Simulation summary

At the r2SCAN with HSE06 band edges level, O_i in CaGe2O5 (space group P-1) (at the allowed chemical potentials that minimize its formation energy) (remark: further charges may be stable) shows a ΔEf(q = 0) with the Fermi energy at the VBM of 2.83 eV, a ΔEf(q = -1) with the Fermi energy at the VBM of 5.61 eV and a ΔEf(q = -2) with the Fermi energy at the VBM of 8.60 eV.
According to r2SCAN+rVV10 with HSE06 band edges, Ga on Cu's site in CuGa3As2Te2 (space group P-4m2) (in the growth that favours it most) (remark: further charges may be stable) has a ΔEf(q = +2) with the Fermi energy at the VBM of 0.30 eV, a ΔEf(q = +1) with the Fermi energy at the VBM of 1.20 eV and a ΔEf(q = 0) with the Fermi energy at the VBM of 2.12 eV.
At the r2SCAN with HSE06 band edges level, La_Sr in Sr3(BO3)P (space group P63/mmc) (Wyckoff site 2b, x = 0, y = 0, z = 0.25, growth conditions minimizing the defect formation energy) (remark: further charges may be stable) shows a ΔEf(q = +1) with the Fermi energy at the VBM of -1.44 eV.
At the r2SCAN with HSE06 band edges level, Na_Dy in cubic dysprosium oxide (8a site at x = 0, y = 0, z = 0, growth conditions giving the lowest defect formation energy) (remark: further charges may be stable) shows a ΔEf(q = 0) with the Fermi energy at the VBM of 4.05 eV, a ΔEf(q = -1) with the Fermi energy at the VBM of 4.39 eV and a ΔEf(q = -2) with the Fermi energy at the VBM of 5.87 eV.